Simulation summary

Compound & Symmetry & System & Method & Remark & Result \\
\hline
PS2 & C2/m & - & PET-OMat-S+D3(BJ) (machine-learned potential) & - & cell volume per atom 19 A^3/atom \\
Y4PdZn2Al & R-3m & - & DFT-r2SCAN & metallic, and in good metals electrons carry most of the heat & Wiedemann–Franz estimate of κ$_e$ at T = 300 K 17 W/(m·K); Pugh's ductility index (B/G) 2.01; longitudinal elastic wave velocity (v$_l$) 4.58 km s⁻¹; transverse sound velocity 2.50 km s⁻¹; average speed of sound 2.79 km s⁻¹; characteristic Debye temperature Θ 294 K; minimum lattice thermal conductivity 0.67 W/(m·K) \\
intermetallic BaSr$_2$RhIn & P4/mmm & - & DFT-r2SCAN & metallic, and in good metals electrons carry most of the heat & Pugh's ductility index (B/G) 1.86; longitudinal elastic wave velocity (v$_l$) 3.26 km s⁻¹; transverse sound velocity 1.82 km s⁻¹; average speed of sound 2.03 km s⁻¹; characteristic Debye temperature Θ 183 K; minimum lattice thermal conductivity 0.35 W/(m·K) \\
Sr$_4$AsNTe & Cmcm & free holes & HSE06+SOC & - & peak relaxation-time-normalized power factor at 300 K with S at least 100 μV K⁻¹ in absolute value 7.1 ×10¹⁰ W/(m K² s) \\
2H-copper aluminum oxide & - & sheared by +2.25% between the [1$\bar{1}$00] and [0001] axes & MN12-SX & - & calculated E$_g$^dir 4.048 eV \\
Mn4Ru4Rh4SiGe3 & P-43m & - & DFT-r2SCAN & doubtful: it includes the strain energy of another functional's geometry & E$_{form}$ -0.5 eV per atom \\
La$_4$GeS$_2$ & Cmcm & - & r2SCAN+rVV10 & - & mean Bader effective charge Q$_B$ of La 1.30 e; mean Bader effective charge Q$_B$ of Ge -1.99 e; mean Bader effective charge Q$_B$ of S -1.60 e \\
thallium calcium indium iodide Tl$_3$CaIn$_3$I$_8$ & R$\bar{3}$m & - & r2SCAN+rVV10 & - & number of 6s electrons per thallium atom in filled states 2.0; Tl 6s-band center vs. VBM (occupied states) -4.68 eV; number of 6p electrons per thallium atom in filled states 1.0; number of 5s electrons per indium atom in filled states 1.9; In 5s-band center vs. VBM (occupied states) -2.93 eV; number of 5p electrons per indium atom in filled states 1.0 \\
orthorhombic bismuth metasilicate & Cmc2$_1$ & H$_\text{i}$ & DFT-HSE06 & - & trap level E$_t$ − E$_v$ (−/+) 3.44 eV; trap depth E$_c$ − E$_t$ (−/+) 0.58 eV \\
cadmium zinc indium oxide CdZnIn$_4$O$_8$ & R3m & H$_\text{i}^{0}$, 28-atom host supercell, chemical potentials taken from the elemental phases & SevenNet-0 (machine-learned potential) & - & E$_{form}$ -0.2 eV \\
magnesium palladium telluride Mg$_4$Pd$_{15}$Te & P4/mmm & - & DFT-r2SCAN & - & plasma frequency ω$_p$ 3.54 eV; square root of the mean-square Fermi velocity 3.05 ×10⁵ m/s; ρ$_0$ × λ 15.2 ×10⁻¹⁶ Ω m²; minimum plasma energy ħω_p 3.09 eV; max. plasma freq. 3.74 eV; electrical resistivity times electron mean free path (ρ·λ) for transport along the best axis 13.4 ×10⁻¹⁶ Ω m² \\
potassium gold phosphide K$_2$AuP & Cmcm & Bi$_\text{P}$, 1/8 substitution & DFT-PBEsol & - & calculated largest gap near E$_F$ 0.843 eV; calculated energy of the lowest unoccupied state relative to the highest occupied state 0.843 eV \\
cadmium zinc selenide Cd$_3$Zn$_2$Se$_5$ & I$\bar{4}$m2 & - & DFT-PBEsol & - & G$_H$ 19.28 GPa; polycrystalline Young's modulus (Hill) 51.96 GPa; elastic tensor component C$_{11}$ 87.36 GPa; elastic tensor component C$_{12}$ 32.46 GPa; elastic tensor component C$_{13}$ 49.49 GPa \\
scandium gallium nitride ScGaN$_2$ & P4/nmm & - & DFT (LDA) & doubtful: it includes the strain energy of another functional's geometry & E$_{form}$ -1.3 eV per atom \\
Sb$_4$Se$_3$S$_3$ & Pmc2$_1$ & P$_\text{i}$ & the study of a defect (r2SCAN+rVV10, against HSE06's band edges) & - & formation energy of the defect with the Fermi level at mid-gap, under growth conditions that favour it 0.71 eV; formation energy of the interstitial with the Fermi level at midgap, referenced to the pure element 0.71 eV \\
Li2PaMoO6 & P-1 & - & DFT-r2SCAN & - & distance to the convex hull 103 meV/atom; atomization energy per atom 5.96 eV per atom; density ρ 6.21 g/cm³; heat of formation with spin-orbit effects included -2.753 eV per atom \\
MgPd2In3 & Cmcm & - & DFT-r2SCAN & - & reflectivity for light of wavelength 450 nm 65 %; reflectivity for light of wavelength 550 nm 64 %; reflectivity for light of wavelength 633 nm 67 %; reflectivity for light of wavelength 650 nm 68 % \\
Pmc21 AlGaN2(100) [wurtzite (11-20)] on C2/c BiO2(100) & - & - & r2SCAN+rVV10 & - & work of separation W$_{sep}$ 1.43 J/m²; shortest interfacial contact distance 1.86 Å; interface dipole Δ 1.48 eV \\
magnesium cadmium telluride MgCdTe$_2$ & Pmc2$_1$ & V$_\text{Cd}$ & r2SCAN+rVV10 with HSE06 band edges & further charges may be stable & trap level E$_t$ − E$_v$ (2−/−) 1.12 eV; trap depth E$_c$ − E$_t$ (2−/−) 1.29 eV \\
TlCu2O2(SeO4)2 & C2/m & - & DFT-r2SCAN & - & thallium electric field gradient (V$_{zz}$) -4.18 ×10²¹ V/m²; asymmetry parameter of the electric field gradient at Tl 0.46; copper electric field gradient (V$_{zz}$) -17.0 ×10²¹ V/m²; asymmetry parameter of the electric field gradient at Cu 0.22; abs(C$_Q$) for Cu 90.4 MHz; highest-frequency Cu NQR line 45.6 MHz \\
Hg2GeTe4 & I-4 & - & r2SCAN+rVV10 & - & elastic constant C$_{11}$ 49.5 GPa; elastic constant C$_{12}$ 31.4 GPa; elastic constant C$_{13}$ 24.3 GPa; elastic constant C$_{33}$ 41.7 GPa; elastic constant C$_{44}$ 19.8 GPa; elastic constant C$_{66}$ 28.7 GPa \\
pentlandite-type FeCo$_8$S$_8$ & - & - & DFT-r2SCAN & - & mean Co spin magnetic moment including the spin polarization it induces 0.13 μ_B; mean Fe spin magnetic moment including the spin polarization it induces 0.09 μ_B \\
ZrNi3 on AlN(000-1) & - & - & DFT-r2SCAN & - & specific interface energy γ$_i$ 1.94 J/m² \\
HgAsP & P3m1 & - & HSE06+SOC & - & Seebeck coefficient along a at zero doping and T = 300 K -1071 uV/K; Seebeck coefficient along a at zero doping and T = 600 K -547 uV/K; Seebeck coefficient along a at zero doping and T = 900 K -362 uV/K; S$_c$ (undoped, 300 K) 672 uV/K; S$_c$ (undoped, 600 K) 378 uV/K; S$_c$ (undoped, 900 K) 262 uV/K \\